{"formula": "tetragonal AgBO2", "sg": "I-42d, no. 122", "case": "electrons", "xc": "HSE06 with spin–orbit coupling", "Seebeck coefficient at 300 K and a carrier concentration of 1e+18 cm⁻³ [μV K⁻¹]": -401, "Seebeck coefficient at 300 K and a carrier concentration of 1e+19 cm⁻³ [μV K⁻¹]": -210, "Seebeck coefficient at 300 K and a carrier concentration of 1e+20 cm⁻³ [μV K⁻¹]": -66}
{"formula": "orthorhombic BaAg2ZrS4 (barium silver zirconium sulfide)", "sg": "I222, no. 23", "case": "holes", "xc": "r2SCAN with spin–orbit coupling", "Seebeck coefficient at 300 K and a carrier concentration of 1e+18 cm⁻³ [μV K⁻¹]": 386, "Seebeck coefficient at 300 K and a carrier concentration of 1e+19 cm⁻³ [μV K⁻¹]": 197, "Seebeck coefficient at 300 K and a carrier concentration of 1e+20 cm⁻³ [μV K⁻¹]": 61}